First-principles data

GaBP2 (space group I-42d) | r²SCAN+rVV10 | net magnetic moment: 0.00 μB/formula unit
CaMg2Si2 (space group P4/mmm) | r2SCAN meta-GGA | net magnetic moment: 0.00 μB/formula unit
BaAgS2 (space group C2/m) | HSE06 hybrid DFT | net magnetic moment: 0.00 μB/formula unit
Hg8Zn3ReTe12 (space group P1) | r²SCAN+rVV10 (remark: the magnetic order is undecided) | net magnetic moment: 0.00 μB/formula unit
scheelite LiGdF4 | r²SCAN+rVV10 (remark: in its own antiferromagnetic order) | net magnetic moment: 0.00 μB/formula unit
PbTi2O6 (space group C2/m) | r2SCAN meta-GGA | net magnetic moment: 0.00 μB/formula unit
Mo4CoGaS8 (space group F-43m) | HSE06 hybrid DFT (remark: another spin order may be lower) | net magnetic moment: 2.00 μB/formula unit
Nb3S4 (space group P63/m) | r2SCAN meta-GGA | net magnetic moment: 0.00 μB/formula unit
CoNiCu3 (space group R3m) | AM05 | net magnetic moment: 1.55 μB/formula unit
Li6CrF8 (space group I4/mmm) | r²SCAN+U (remark: the magnetic order is undecided) | net magnetic moment: 4.00 μB/formula unit
CoFe3O6 (space group R3) | DFT (PBE) | net magnetic moment: 4.99 μB/formula unit
FeCo2Ni2Pt (space group Cm) | DFT (PBEsol) (remark: another spin order may be lower) | net magnetic moment: 7.56 μB/formula unit
MnNi2O6 (space group P-31m) | DFT (PBEsol) | net magnetic moment: 3.00 μB/formula unit
CoNi (space group Pm-3m) | HSE06 hybrid DFT | net magnetic moment: 2.78 μB/formula unit
Tl3AgPu2Se6 (space group C2/m) | r²SCAN+rVV10 | net magnetic moment: 0.00 μB/formula unit
SrAl5 (space group P6/mmm) | DFT (PBE) | net magnetic moment: 0.00 μB/formula unit
Fe3Pt (space group R-3m) | DFT (PBEsol) | net magnetic moment: 8.61 μB/formula unit
RbFeO6I (space group P312) | HSE06 hybrid DFT | net magnetic moment: 2.00 μB/formula unit
Cs2PtSe2 (space group Immm) | r²SCAN+rVV10 | net magnetic moment: 0.00 μB/formula unit
LaAuZn (space group P63/mmc) | r2SCAN meta-GGA | net magnetic moment: 0.00 μB/formula unit
Cu7MgIn8Te16 (space group I-4) | HSEsol | net magnetic moment: 0.00 μB/formula unit
MnFe3PdCo5 (space group Pmm2) | DFT (PBEsol) (remark: doubtful; another spin order may be lower) | net magnetic moment: 12.52 μB/formula unit
Fe7Ge4 (space group P-6m2) | WC | net magnetic moment: 12.66 μB/formula unit
Mn4CoNi3As4 (space group P-43m) | r2SCAN meta-GGA | net magnetic moment: 15.06 μB/formula unit
NaBeBO3 (space group P21/c) | r²SCAN+rVV10 | net magnetic moment: 0.00 μB/formula unit
MgCdCu2O4 (space group P3m1) | DFT (PBEsol) | net magnetic moment: 0.40 μB/formula unit
Cs2Rh2NiS4 (space group Fmmm) | r2SCAN meta-GGA (remark: another spin order may be lower) | net magnetic moment: 2.00 μB/formula unit
Mn3Sb2 (space group R-3m) | r2SCAN meta-GGA (remark: other calculations of this phase find no net moment) | net magnetic moment: 11.14 μB/formula unit
K2Lu5Au3O10 (space group R-3m) | r²SCAN+rVV10 | net magnetic moment: 0.00 μB/formula unit
CuMnRhO6 (space group C2/c) | r²SCAN+U | net magnetic moment: 0.00 μB/formula unit
FeSb2 (space group Pnnm) | DFT (PBE) (remark: other calculations of this phase find no net moment) | net magnetic moment: 0.93 μB/formula unit
SrMg2Co9 (space group P63/mmc) | DFT (PBE) (remark: another spin order may be lower) | net magnetic moment: 13.63 μB/formula unit